Simulation summary

Mg2Cd2ZnSe5 [R3m] by DFT (r2SCAN) => conventional cell volume (hexagonal axes) 635.1 Å³, number of formula units Z 3
Si5Ge7 [Cm] by PET-OMAD-S (machine-learned potential) => cell volume V (24 atoms) 515.9 Å³